Simulation summary

r2SCAN gives orthorhombic CdS2SeTeZn3 [Pmm2] a D_calc of 5.037 g/cm³, a mean nearest-neighbour distance of 2.429 Å, an a of 4.054 Å, a lattice parameter b of 8.156 Å, a unit-cell edge length c of 5.775 Å and an average distance from the Cd site to its 4 nearest neighbors of 2.601 Å.
r2SCAN predicts that cubic LuNi [Pm-3m] has a D_calc of 11.06 g/cm³, a mean nearest-neighbour distance of 2.835 Å, an a of 3.273 Å and an average distance from the Lu site to its 8 nearest neighbors of 2.835 Å.